r²SCAN+rVV10 run on AlGa₃N₄(010) [wurtzite (11-20)]/4H SiC(112̄0) interface finished: work of separation = 4.74 J/m², shortest distance across = 1.79 Å, interface dipole = -1.29 eV
HSE run on Al5As3Se3 (Pmm2), at 1.5 GPa finished: theoretical smallest direct gap = 2.040 eV, hole mass (harmonic mean over directions) = 0.904 m_e
r²SCAN run on Cu₄La₃Zn₄ (Immm) finished: resistivity times mean free path along worst axis = 21.1 ×10⁻¹⁶ Ω m²
r²SCAN+rVV10 run on CsRbPaBr6 (P-31c) finished: site moments (Pa) = 0.97 μB
HSE run on SrIn6Ga2 (P4/mmm), Al substituting for Ga, 1 in 8 finished: substitution energy = 0.31 eV
r²SCAN run on CoNi5Al2 (Amm2) finished: shear modulus = 83 GPa, Young's modulus = 218 GPa
r²SCAN run on La2Sc2O5 (Imma), (011) surface, ending in half a plane of ScO2 over La finished: work function = 2.72 eV
r²SCAN+rVV10 run on diniobium pentoxide (C222₁) finished: net moment = 0.00 μB/atom
r²SCAN run on Mg₄RbTl₅ (P4/mmm) finished: electrons per atom (filled shells, Rb 4p) = 6.0, band centre from the Fermi level (filled shells, Rb 4p) = -13.07 eV, electrons per atom (filled shells, Tl 6s) = 1.7, band centre from the Fermi level (filled shells, Tl 6s) = -6.35 eV, electrons per atom (filled shells, Tl 6p) = 2.5, band centre from the Fermi level (filled shells, Tl 6p) = -2.46 eV
r²SCAN + spin-orbit coupling run on As₄Cd₂SiSn (I4̄2m) (remark: The undoped crystal's own electrons and holes change the coefficient by 10 μV/K or more up to 10¹⁹ per cm³ at 300 K, up to 10²⁰ at 600 K and up to 10²⁰ at 900 K, and the second set's often at heavier doping and lower temperature too. Those values, of which some even have their sign reversed, hang on the gap, and on giving electrons and holes the same relaxation time. r2SCAN usually makes a gap too narrow) finished: undoped Seebeck coefficient with scattering by density of states (300 K) = -95 μV/K, undoped Seebeck coefficient with scattering by density of states (600 K) = -100 μV/K, undoped Seebeck coefficient with scattering by density of states (900 K) = -88 μV/K
GGA-PBEsol run on CuHfRuSi₂ (I4̄m2), (001) plane strained biaxially by +0.75% finished: density of states within about 0.2 eV of the Fermi level = 0.645 states/eV per atom, energy relative to the unstrained cell = 1.128 meV/atom, mean in-plane stress, positive in tension = 1.696 GPa
r²SCAN+rVV10 with HSE06 band edges run on R-3m RbDyO2(10-14) on I-42d CuInS2(101) (remark: 4f levels left out) finished: valence offset (film less substrate) = -0.263 eV, conduction offset (film less substrate) = 3.59 eV
a fit to the RPA's screening (on r²SCAN's bands) run on BaNbO₆RbZr (R3̄m) finished: inverse range of the screening = 1.40 Å⁻¹
r²SCAN run on TiGe2 (P6222), (0001) surface, ending in TiGe2 over TiGe2 finished: outer atoms move out from slab middle (Ti) = -0.07 Å, outer atoms move out from slab middle (Ge) = 0.06 Å
PET-MAD, by classical dynamics run on MnP-type IrSi (Pnma), temperature: 1600 finished: mean linear thermal expansion from 300 K to 1600 K in dynamics under a universal potential = 8.5 10⁻⁶/K
r²SCAN run on CaNi₄Si₂Sr (P6̄m2) finished: unscreened plasma energy of free electrons = 5.48 eV, least unscreened plasma energy over polarisations = 1.68 eV, lowest plasmon = 4.19 eV, width of clear window above plasmon = 0.00 eV, plasmonic quality −ε1/ε2 at 633 nm = 0.16, sunlight absorbed by an opaque piece = 41 %
r²SCAN run on GaMg₂N₄P (Pmn2₁) finished: mean phonon frequency (Mg) = 350 cm-1, mean phonon frequency (Ga) = 231 cm-1, mean phonon frequency (P) = 557 cm-1, mean phonon frequency (N) = 610 cm-1
r²SCAN+rVV10 run on Ra₃S₄Sr (Cmmm) finished: mean electron mass = 0.49 m_e
r²SCAN run on P₂Pd₂Sr (I4/mmm), V_Pd[0], Pd-rich finished: unrelaxed formation energy = 0.91 eV, change of net moment = 0.0 μB
rVV10 run on Se₄Te₄VW₃ (Pmm2) finished: energy of formation = -0.25 eV/atom
PBEsol + spin-orbit coupling run on sudburyite (PdSb) (P63/mmc) finished: highest phonon energy = 27 meV
r²SCAN run on anatase HfO2 (I41/amd), at 300 K finished: lattice thermal conductivity = 16 W/(m K), isotopically pure lattice thermal conductivity = 16 W/(m K), lattice thermal conductivity in 100 nm grains = 11 W/(m K), lattice thermal diffusivity = 7.1 mm²/s, isochoric heat capacity = 2.26 MJ/(m³ K), heat capacity weighted anharmonic linewidth percent of frequency = 1.4; vs experiment: HfO2 (monoclinic, P21/c): thermal conductivity = 1.14 W/(m K)
r²SCAN run on Ta3Nb4In (P4/mmm) finished: interband ε2 (3 eV) = 16, interband ε2 (5 eV) = 15
r²SCAN + spin-orbit coupling run on SrCuP (P63/mmc) (remark: The undoped crystal's own electrons and holes change the coefficient by 10 μV/K or more up to 10²⁰ per cm³ at 300 K, up to 10²⁰ at 600 K and up to 10²⁰ at 900 K, and the second set's often at heavier doping and lower temperature too. Those values hang on the overlap, and on giving electrons and holes the same relaxation time. r2SCAN can close a real gap. HSE06 gives these bands a gap of 0.35 eV) finished: undoped carriers of each sign (300 K) = 5.7e+19 per cm³, undoped carriers of each sign (600 K) = 9.5e+19 per cm³, undoped carriers of each sign (900 K) = 1.5e+20 per cm³